With GGA-PBEsol, we obtain for ordered CdS0.5Se0.5 (P4/mmm, #123) a unit cell volume of 84.51 Å³ and a number of atoms in the cell of 4.